First-principles data

HfPdAu [P4/nmm] was studied in r²SCAN, where its optical reflectivity R at 450 nm equals 44 %, its optical reflectivity R at 550 nm equals 43 %, its optical reflectivity R at 633 nm equals 40 % and its optical reflectivity R at 650 nm equals 40 %.

Within r²SCAN, Fe3Al [P63/mmc] is found to have an optical reflectivity R at 450 nm of 55 %, an optical reflectivity R at 550 nm of 57 %, an optical reflectivity R at 633 nm of 61 % and an optical reflectivity R at 650 nm of 61 %.

Within r²SCAN, Y6SbAs3P2 [C2/m] is found to have an optical reflectivity R at 450 nm of 35 %, an optical reflectivity R at 550 nm of 35 %, an optical reflectivity R at 633 nm of 37 % and an optical reflectivity R at 650 nm of 37 %.

Within r²SCAN, CaPt2Al4 [Pnma] is found to have an optical reflectivity R at 450 nm of 38 %, an optical reflectivity R at 550 nm of 66 %, an optical reflectivity R at 633 nm of 72 % and an optical reflectivity R at 650 nm of 73 %.

Within r²SCAN, MgAu4Zn2Al [R-3m] is found to have an optical reflectivity R at 450 nm of 81 %, an optical reflectivity R at 550 nm of 74 %, an optical reflectivity R at 633 nm of 72 % and an optical reflectivity R at 650 nm of 72 %.

Within r²SCAN, YNi4Ge [Cmmm] is found to have an optical reflectivity R at 450 nm of 51 %, an optical reflectivity R at 550 nm of 60 %, an optical reflectivity R at 633 nm of 63 % and an optical reflectivity R at 650 nm of 63 %.

Y3Ni2Ge2 [Immm] was studied in r²SCAN, where its optical reflectivity R at 450 nm equals 39 %, its optical reflectivity R at 550 nm equals 48 %, its optical reflectivity R at 633 nm equals 53 % and its optical reflectivity R at 650 nm equals 54 %.

Within r²SCAN, NbMoB [Cmcm] is found to have an optical reflectivity R at 450 nm of 51 %, an optical reflectivity R at 550 nm of 54 %, an optical reflectivity R at 633 nm of 55 % and an optical reflectivity R at 650 nm of 55 %.